{"compound": "SrYRh4", "space_group": "F-43m, no. 216", "method": "r2SCAN meta-GGA", "nearest neighbours (Rh–Rh) [Å]": 2.68, "nearest neighbours (Y–Rh) [Å]": 3.14, "nearest neighbours (Sr–Rh) [Å]": 3.15}
{"compound": "Y3RhPt2In3", "space_group": "P-62m, no. 189", "method": "r2SCAN meta-GGA", "plasma frequency [eV]": 3.90, "rms Fermi velocity [×10⁵ m/s]": 3.83, "resistivity times mean free path [×10⁻¹⁶ Ω m²]": 14.9, "lowest plasma frequency [eV]": 3.68, "highest plasma frequency [eV]": 4.31, "resistivity times mean free path along best axis [×10⁻¹⁶ Ω m²]": 10.7}
{"compound": "AgPt2Se3", "space_group": "P-3m1, no. 164", "method": "r2SCAN meta-GGA", "energy above hull [meV/atom]": 0.0, "cohesive energy [eV/atom]": 4.02, "density [g/cm³]": 9.75, "formation energy with spin-orbit coupling [eV/atom]": -0.363}
{"compound": "Ni4Pd2O9", "space_group": "P-3c1", "method": "r2SCAN+U", "states at the Fermi level per eV per atom of its element (Ni 3d)": 0.23, "states at the Fermi level per eV per atom of its element (Pd 4d)": 0.15, "states at the Fermi level per eV per atom of its element (O 2p)": 0.26}
{"compound": "Ba6ON2F3", "space_group": "C2/m, no. 12", "method": "r2SCAN meta-GGA", "states at the Fermi level [per eV per atom]": 0.20}
{"compound": "MgTaOsAl", "space_group": "F-43m, no. 216", "method": "r2SCAN meta-GGA", "cohesive energy with spin-orbit coupling [eV/atom]": 5.51}
{"compound": "half-Heusler ErNiSb", "space_group": "F-43m, no. 216", "method": "HSE06 hybrid DFT", "remark": "4f levels left out", "calculated least direct gap [eV]": 1.54, "calculated band gap with spin-orbit coupling [eV]": 0.41, "calculated least direct gap with spin-orbit coupling [eV]": 1.46}
{"compound": "Zr3IrCoNiAl3", "space_group": "P-6, no. 174", "method": "DFT-LDA", "density of states within about 0.2 eV of the Fermi level [states/eV per atom]": 0.530}
{"compound": "Ba3MgAg3", "space_group": "P-1, no. 2", "method": "SG4", "density of states within about 0.4 eV of the Fermi level [states/eV per atom]": 0.696}
{"compound": "thortveitite-type indium digermanate", "method": "HSE06 hybrid DFT", "calculated band gap [eV]": 3.89, "expt.": "band gap 4.43 eV"}
{"compound": "C2H8NCl", "space_group": "P2_1/m, no. 11", "method": "r2SCAN+rVV10", "bulk over shear modulus": 1.89, "longitudinal sound speed [km/s]": 4.44, "transverse sound speed [km/s]": 2.48, "mean sound speed [km/s]": 2.76, "Debye temperature [K]": 401, "minimum lattice thermal conductivity [W/(m K)]": 1.2}
{"compound": "LiSm2FeO6", "space_group": "R-3, no. 148", "method": "r2SCAN+U", "electrons per atom (filled shells, Sm 5d)": 1.2, "band centre from the valence band top (filled shells, Sm 5d) [eV]": -2.70, "electrons per atom (filled shells, Fe 3d)": 5.6, "band centre from the valence band top (filled shells, Fe 3d) [eV]": -5.49, "electrons per atom (filled shells, O 2p)": 4.9, "band centre from the valence band top (filled shells, O 2p) [eV]": -2.22}
{"compound": "tetragonal CuAlS2(110)/orthorhombic YF3(010)", "method": "r2SCAN+rVV10", "work of separation [J/m²]": 0.58, "shortest distance across [Å]": 1.72, "interface dipole [eV]": 0.90}
{"compound": "HfCr2AlC2", "space_group": "P6_3/mmc, no. 194", "method": "r2SCAN meta-GGA", "net moment [μB per atom]": 0.66}
{"compound": "CrIr2", "space_group": "Pnma", "method": "r2SCAN meta-GGA", "net moment [μB per atom]": 0.00}
{"compound": "TiV2O4", "space_group": "Cmmm", "system": "temperature: 300", "method": "r2SCAN+U", "share of the heat-carrying phonons' scattering that is by four-phonon collisions at 300 K by the Boltzmann equation in r2SCAN+U [%]": 12.0, "free path beyond which half of the heat is carried at 300 K by the Boltzmann equation in r2SCAN+U [nm]": 21.6}